C8H5F [P2_1]; HSE06; calculated E_g 4.42 eV
Ni7Si [P4_332]; r2SCAN; rms Fermi velocity 2.23 10⁵ m/s; a-axis plasma frequency 3.76 eV; unscreened plasma frequency along b 3.76 eV; unscreened plasma frequency along c 3.76 eV